First-principles data

We ran r2SCAN, Reuss's bound at 300 K on O2 Pd1 Zn1 [P4₂/mmc, no. 131] and found that its r2SCAN-calculated K_Reuss at room temperature is 158.0 GPa.